| Formula | Space group | Method | Remark | Result |
|---|---|---|---|---|
| Na₂MgF₄ | Pbam, #55 | r²SCAN | - | unit-cell volume (Z = 2) 163.5 Å³ |
| pyrite-type GeO₂ | - | r²SCAN | - | unit cell volume (12 atoms) 103.4 Å³ |
| V₂MnRu₃ | P4/mmm, #123 | PBEsol | not the ground state | volume of the conventional unit cell (Z = 1) 78.90 Å³ |
| Ag₂HgSiTe₄ | I4̄2m, #121 | HSEsol | - | volume of the unit cell 486.4 Å³; number of atoms in the cell 16 |
| La₂AgCuO₂Te₂ | P4̄m2, #115 | r²SCAN | - | cell volume V 172.0 Å³; number of formula units Z 1 |
| CaIrSi₃ | I4mm, #107 | r²SCAN | - | volume of the unit cell (Z = 2) 173.0 Å³ |
| TiSn | I4/mmm, #139 | HISS | - | conventional cell volume (Z = 4) 168.1 Å³ |
| TaNb2N3 | Cm | PBEsol | - | unit cell volume 127.8 Å³; number of formula units Z 2; volume per atom 10.65 Å³ |
| MoReS₂Te₂ | P3m1, #156 | rev-vdW-DF2 | - | unit cell volume 128.4 Å³; number of atoms in the cell 6 |
| La₂Mn₂O₃Se₂ | I4/mmm, #139 | SevenNet-l3i5 (machine-learned potential) | not the ground state | volume of the unit cell 333.4 Å³; number of formula units Z 2 |
| Er2ScAs3 | Immm | r2SCAN+rVV10 | - | volume of the conventional unit cell (Z = 2) 269.0 Å³ |
| Zr₃Ir₂RhAl₃ | P6̄2m, #189 | r²SCAN | - | volume of the conventional unit cell 155.4 Å³; number of atoms in the cell 9 |
| Co₄PtGe | P6̄m2, #187 | MACE-MPA-0 (machine-learned potential) | - | unit cell volume (Z = 1) 74.73 Å³ |
| NaLiZn₄Ta₄F₃₀ | P2/c, #13 | r²SCAN | - | volume of the unit cell 1121 Å³; number of atoms in the cell 80; volume per atom 14.01 Å³ |
| W₃Rh | Pm3̄n, #223 | SevenNet-0 (machine-learned potential) | - | volume of the conventional unit cell (8 atoms) 126.0 Å³; volume per atom 15.75 Å³ |
| HfZrGe₂O₈ | P2, #3 | MACE-MPA-0 (machine-learned potential) | - | cell volume 151.4 Å³; number of formula units Z 1; volume per atom 12.62 Å³ |
| NbO | Pm-3m | PBEsol | - | conventional cell volume (Z = 3) 73.62 Å³ |
| Mn₄Ge | I4/m, #87 | r²SCAN | - | unit cell volume 142.3 Å³; number of atoms in the cell 10 |
| TiCo3B | P4/mbm | r²SCAN | - | unit cell volume 208.0 Å³; number of atoms in the cell 20 |
| Ti3FeNi12 | P-6m2 | r²SCAN | - | unit cell volume 180.2 Å³; number of formula units Z 1 |
| In₂GaAs₃ | P3m1, #156 | PET-OMat-S (machine-learned potential) | - | cell volume (Z = 1) 166.5 Å³ |
| Ti₇W₆ | R3̄m, #166 | PBEsol | - | cell volume V (hexagonal axes, 39 atoms) 647.1 Å³ |
| Sr₃SnTe₄ | Pm3̄m, #221 | PET-OMAD-S (machine-learned potential) | - | cell volume V 278.4 Å³; number of atoms in the cell 8 |
| SnZnSe₂ | R3m, #160 | SevenNet-0+D3(BJ) (machine-learned potential) | - | unit cell volume (hexagonal axes) 323.1 Å³; number of formula units Z 3 |